Computed values

crystal, symmetry, method, remark, result
monoclinic TiNbSi4, #12, r²SCAN, -, unit cell volume 349.7 Å³; number of formula units Z 4
monoclinic ScOF, #14, r²SCAN, -, unit cell volume 137.2 Å³; number of atoms in the cell 12; volume per atom 11.43 Å³
tetragonal Cs2SnCl4I2, #139, r²SCAN, -, unit cell volume (Z = 2) 662.3 Å³; volume per atom 36.79 Å³
wurtzite BP, #186, GGA-PBEsol, -, unit cell volume 46.18 Å³; number of formula units Z 2
tetragonal FeCu2Ga4, #139, r²SCAN+rVV10, "doubtful: a missing or small moment may come from starting with too little spin, or none", unit cell volume (14 atoms) 191.7 Å³
monoclinic ordered In0.2Ga0.6Al0.2P0.2As0.8, #8, PET-OMat-S (machine-learned potential), -, unit cell volume 483.7 Å³; number of atoms in the cell 20
HfMoN2, P-6, MACE-MPA-0 (machine-learned potential), -, unit cell volume (Z = 3) 143.0 Å³
tetragonal CuMnAs, -, PET-OMat-S (machine-learned potential), -, unit cell volume (6 atoms) 86.49 Å³